| formula | symmetry | method | result |
|---|---|---|---|
| Rh4Si5 | No. 11 | DFT-r2SCAN | stiffness matrix element C46 3.7 GPa |
| V2O5 | P-1 | DFT-r2SCAN | stiffness matrix element C45 -3.3 GPa; stiffness matrix element C46 9.5 GPa; stiffness matrix element C56 3.1 GPa |
| C20H28N2O4 | No. 2 | r2SCAN+rVV10 | stiffness matrix element C11 29.1 GPa; stiffness matrix element C12 19.5 GPa; stiffness matrix element C13 16.3 GPa; stiffness matrix element C22 31.3 GPa; stiffness matrix element C23 13.5 GPa; stiffness matrix element C33 22.7 GPa |
| MnCrNbO6 | No. 102 | r2SCAN+U and HSE06 | stiffness matrix element C11 299 GPa; stiffness matrix element C12 210 GPa; stiffness matrix element C13 154 GPa; stiffness matrix element C33 469 GPa; stiffness matrix element C44 121 GPa; stiffness matrix element C66 232 GPa |
| CaTa2O6 | C2/m | DFT-r2SCAN | stiffness matrix element C11 176 GPa; stiffness matrix element C12 85.0 GPa; stiffness matrix element C13 75.9 GPa; stiffness matrix element C22 282 GPa; stiffness matrix element C23 50.7 GPa; stiffness matrix element C33 137 GPa |
| CdBe4Te5 | I-4m2 | r2SCAN+rVV10 | stiffness matrix element C11 106 GPa; stiffness matrix element C12 20.1 GPa; stiffness matrix element C13 40.8 GPa; stiffness matrix element C33 94.3 GPa; stiffness matrix element C44 37.5 GPa; stiffness matrix element C66 23.3 GPa |
| TbRuB2 | No. 62 | DFT-r2SCAN | stiffness matrix element C11 325 GPa; stiffness matrix element C12 90.3 GPa; stiffness matrix element C13 128 GPa; stiffness matrix element C22 376 GPa; stiffness matrix element C23 136 GPa; stiffness matrix element C33 329 GPa |
| BiZn2SbO6 | No. 146 | DFT-r2SCAN | stiffness matrix element C11 256 GPa; stiffness matrix element C12 122 GPa; stiffness matrix element C13 78.0 GPa; stiffness matrix element C33 105 GPa; stiffness matrix element C44 47.7 GPa; stiffness matrix element C14 -3.9 GPa |
| C4H18CaCl2O8 | C2/c | r2SCAN+rVV10 | stiffness matrix element C46 -4.9 GPa |
| Li2C6H4O8S2·2H2O | No. 2 | r2SCAN+rVV10 | stiffness matrix element C44 12.6 GPa; stiffness matrix element C55 20.3 GPa; stiffness matrix element C66 22.0 GPa; stiffness matrix element C14 4.7 GPa; stiffness matrix element C15 -11.6 GPa; stiffness matrix element C16 -2.1 GPa |
| Sr2Ru2Si2B | No. 12 | DFT-r2SCAN | stiffness matrix element C44 46.2 GPa; stiffness matrix element C55 37.6 GPa; stiffness matrix element C66 39.9 GPa; stiffness matrix element C15 -0.7 GPa; stiffness matrix element C25 8.4 GPa; stiffness matrix element C35 -22.0 GPa |
| Mg2CuSn | No. 11 | DFT-r2SCAN | stiffness matrix element C44 23.7 GPa; stiffness matrix element C55 16.2 GPa; stiffness matrix element C66 52.4 GPa; stiffness matrix element C15 11.8 GPa; stiffness matrix element C25 -5.2 GPa; stiffness matrix element C35 1.1 GPa |
| MgW2Rh9 | No. 123 | DFT-r2SCAN | stiffness matrix element C11 406 GPa; stiffness matrix element C12 182 GPa; stiffness matrix element C13 183 GPa; stiffness matrix element C33 370 GPa; stiffness matrix element C44 165 GPa; stiffness matrix element C66 192 GPa |
| Ca2LaNi4Al2 | C2/m | DFT-r2SCAN | stiffness matrix element C44 41.1 GPa; stiffness matrix element C55 20.5 GPa; stiffness matrix element C66 23.9 GPa; stiffness matrix element C15 -4.1 GPa; stiffness matrix element C25 -7.5 GPa; stiffness matrix element C35 5.1 GPa |
| Pd8Se | No. 139 | DFT-r2SCAN | stiffness matrix element C11 223 GPa; stiffness matrix element C12 122 GPa; stiffness matrix element C13 166 GPa; stiffness matrix element C33 182 GPa; stiffness matrix element C44 49.8 GPa; stiffness matrix element C66 4.3 GPa |
| half-Heusler yttrium platinum antimonide | - | DFT-r2SCAN | stiffness matrix element C11 177 GPa; stiffness matrix element C12 72.7 GPa; stiffness matrix element C44 53.1 GPa |
| Mg4Rh2Ag3 | P-3m1 | DFT-r2SCAN | stiffness matrix element C11 168 GPa; stiffness matrix element C12 72.2 GPa; stiffness matrix element C13 54.5 GPa; stiffness matrix element C33 172 GPa; stiffness matrix element C44 37.9 GPa; stiffness matrix element C14 -23.0 GPa |
| potassium chromite (KCrO2) | No. 194 | r2SCAN+U | stiffness matrix element C11 258 GPa; stiffness matrix element C12 75.3 GPa; stiffness matrix element C13 59.0 GPa; stiffness matrix element C33 250 GPa; stiffness matrix element C44 60.3 GPa |
| Zr3NiIr2ZnIn2 | No. 38 | DFT-r2SCAN | stiffness matrix element C44 65.6 GPa; stiffness matrix element C55 91.4 GPa; stiffness matrix element C66 82.2 GPa |
| La2Rh4GaP3 | No. 115 | DFT-r2SCAN | stiffness matrix element C11 208 GPa; stiffness matrix element C12 124 GPa; stiffness matrix element C13 132 GPa; stiffness matrix element C33 227 GPa; stiffness matrix element C44 77.9 GPa; stiffness matrix element C66 41.6 GPa |
| KLaGeS4 | No. 4 | r2SCAN+rVV10 and r2SCAN | stiffness matrix element C11 62.6 GPa; stiffness matrix element C12 13.4 GPa; stiffness matrix element C13 14.7 GPa; stiffness matrix element C22 52.3 GPa; stiffness matrix element C23 9.7 GPa; stiffness matrix element C33 39.3 GPa |
| La3CuZn3 | No. 44 | DFT-r2SCAN | stiffness matrix element C44 23.0 GPa; stiffness matrix element C55 2.7 GPa; stiffness matrix element C66 21.9 GPa |
| RbNb(AsO4)2 | No. 12 | DFT-r2SCAN | stiffness matrix element C44 17.4 GPa; stiffness matrix element C55 17.1 GPa; stiffness matrix element C66 14.3 GPa; stiffness matrix element C15 -8.2 GPa; stiffness matrix element C25 -6.6 GPa; stiffness matrix element C35 -6.3 GPa |
| MgRh3Ga2 | No. 123 | DFT-r2SCAN | stiffness matrix element C11 300 GPa; stiffness matrix element C12 125 GPa; stiffness matrix element C13 114 GPa; stiffness matrix element C33 275 GPa; stiffness matrix element C44 92.7 GPa; stiffness matrix element C66 98.1 GPa |
| Ta3NbC | No. 12 | DFT-r2SCAN | stiffness matrix element C46 -18.9 GPa |
| Ni2PtB | Cmcm | DFT-r2SCAN | stiffness matrix element C44 49.1 GPa; stiffness matrix element C55 118 GPa; stiffness matrix element C66 108 GPa |
| Ba3Al2Si4 | No. 12 | DFT-r2SCAN | stiffness matrix element C11 74.2 GPa; stiffness matrix element C12 39.7 GPa; stiffness matrix element C13 21.0 GPa; stiffness matrix element C22 108 GPa; stiffness matrix element C23 14.8 GPa; stiffness matrix element C33 120 GPa |
| Sr2CuRuO6 | No. 8 | DFT-r2SCAN | stiffness matrix element C44 27.1 GPa; stiffness matrix element C55 63.6 GPa; stiffness matrix element C66 39.1 GPa; stiffness matrix element C15 -12.3 GPa; stiffness matrix element C25 7.0 GPa; stiffness matrix element C35 3.5 GPa |
| BaBOF3 | P21/c | DFT-r2SCAN | stiffness matrix element C11 71.6 GPa; stiffness matrix element C12 28.5 GPa; stiffness matrix element C13 36.4 GPa; stiffness matrix element C22 59.1 GPa; stiffness matrix element C23 59.4 GPa; stiffness matrix element C33 177 GPa |
| Sc2RhAu | No. 123 | DFT-r2SCAN | stiffness matrix element C11 163 GPa; stiffness matrix element C12 116 GPa; stiffness matrix element C13 113 GPa; stiffness matrix element C33 166 GPa; stiffness matrix element C44 47.9 GPa; stiffness matrix element C66 47.1 GPa |
| NaW6CCl18 | P1 | r2SCAN+U+rVV10 | stiffness matrix element C45 0.0 GPa; stiffness matrix element C46 0.2 GPa; stiffness matrix element C56 0.1 GPa |
| Rh5CuIn6 | No. 10 | DFT-r2SCAN | stiffness matrix element C44 70.3 GPa; stiffness matrix element C55 25.6 GPa; stiffness matrix element C66 74.5 GPa; stiffness matrix element C15 -14.4 GPa; stiffness matrix element C25 9.6 GPa; stiffness matrix element C35 -3.0 GPa |